[DFT (r2SCAN)] Zr3TiC2Se2 (P3m1): N(E_F) = 0.20 per eV per atom
[DFT (r2SCAN)] Na2 Pa1 Pu1 S4 (P2/m, No. 10): N(E_F) = 0.32 per eV per atom
[r²SCAN+rVV10] P2 Si1 Te3 Y6 (C2/m, No. 12): N(E_F) = 0.33 per eV per atom
[DFT (r2SCAN)] BaIr4Ge6 (Fmm2): N(E_F) = 0.15 per eV per atom
[DFT (r2SCAN)] B2 Mg2 Rh5 Si1 (P4/mbm, No. 127): N(E_F) = 0.18 per eV per atom
[r²SCAN+rVV10] Pd1 Se6 V2 (C2/m, No. 12): N(E_F) = 0.25 per eV per atom
[DFT (r2SCAN)] CrNiRh2 (Pmmm): N(E_F) = 1.13 per eV per atom
[DFT (r2SCAN)] Ge2 Ni2 Y1 (I4/mmm, No. 139): N(E_F) = 0.61 per eV per atom
[DFT (r2SCAN)] Ni1 Sb2 Zr6 (P-62m, No. 189): N(E_F) = 0.73 per eV per atom
[DFT (r2SCAN)] Hf6 Sb2 Zn1 (P-62m, No. 189): N(E_F) = 0.38 per eV per atom
[DFT (r2SCAN)] Ag2 Ga9 Mg3 (Immm, No. 71): N(E_F) = 0.29 per eV per atom
[DFT (r2SCAN)] Fe1 Rh2 Sr2 (C2/c, No. 15): N(E_F) = 0.46 per eV per atom
[DFT (r2SCAN)] MgV2Rh3 (P4/mmm): N(E_F) = 0.66 per eV per atom
[DFT (r2SCAN)] Ni1 Sc3 Zr1 (C2/m, No. 12): N(E_F) = 1.08 per eV per atom
[r²SCAN+rVV10] Sb5 Y3 Zr1 (P6_3/mcm, No. 193): N(E_F) = 0.39 per eV per atom
[DFT (r2SCAN)] PtCu2Au (Cmmm): N(E_F) = 0.29 per eV per atom